{"formula": "CaNb₂S₄", "sg": "Pbcm", "xc": "r2SCAN", "theoretical lowest direct bandgap [eV]": 1.13}
{"formula": "CeCmO4", "sg": "P4/mmm", "xc": "HSE06", "theoretical lowest direct bandgap [eV]": 1.49}
{"formula": "AgPdCl₄", "sg": "P-1", "xc": "HSE06", "theoretical lowest direct bandgap [eV]": 1.35}
{"formula": "SmDy₂YN₄", "sg": "P2/m", "xc": "HSE06", "remark": "4f levels left out", "theoretical lowest direct bandgap [eV]": 0.83}
{"formula": "C8H8Cl2Pt", "sg": "P21/c", "xc": "r2SCAN+rVV10", "theoretical lowest direct bandgap [eV]": 2.68, "theoretical band gap with SOC [eV]": 2.67}
{"formula": "Cs2PtTe3", "sg": "P21/m", "xc": "HSE06", "theoretical lowest direct bandgap [eV]": 1.52, "theoretical band gap with SOC [eV]": 1.45}
{"formula": "Ra(H₂PO₂)₂", "sg": "Ccce", "xc": "HSE06", "theoretical lowest direct bandgap [eV]": 6.45, "theoretical band gap with SOC [eV]": 6.20, "theoretical smallest same-k valence-to-conduction gap with SOC [eV]": 6.44}
{"formula": "gallium dibromide (GaBr₂)", "sg": "Pnna", "xc": "r2SCAN+rVV10", "theoretical lowest direct bandgap [eV]": 3.13}
{"formula": "BaCu(PO₄)F", "sg": "P2₁2₁2₁", "xc": "r2SCAN", "theoretical lowest direct bandgap [eV]": 1.26}
{"formula": "C₃H₆N₇NaO₂", "sg": "C2/c", "xc": "r2SCAN+rVV10", "theoretical lowest direct bandgap [eV]": 4.56}
{"formula": "magnesium thiochromite (MgCr₂S₄)", "sg": "Fd-3m", "xc": "HSE06", "theoretical lowest direct bandgap [eV]": 2.87}
{"formula": "La4AuO4I3", "sg": "Amm2", "xc": "HSE06", "theoretical lowest direct bandgap [eV]": 3.39, "theoretical band gap with SOC [eV]": 3.04, "theoretical smallest same-k valence-to-conduction gap with SOC [eV]": 3.30}
{"formula": "C₃H₅CdCl₃N₂", "sg": "C2/c", "xc": "HSE06", "theoretical lowest direct bandgap [eV]": 5.33, "theoretical band gap with SOC [eV]": 5.26}
{"formula": "KPuGeS₃", "sg": "P2₁/m", "xc": "r2SCAN+rVV10", "theoretical lowest direct bandgap [eV]": 0.67}
{"formula": "Na3Y2ScTe6", "sg": "C2/m", "xc": "HSE06", "theoretical lowest direct bandgap [eV]": 2.39, "theoretical band gap with SOC [eV]": 1.36, "theoretical smallest same-k valence-to-conduction gap with SOC [eV]": 2.22}
{"formula": "zircon-type holmium arsenate", "xc": "HSE06", "remark": "4f levels left out", "theoretical lowest direct bandgap [eV]": 6.07}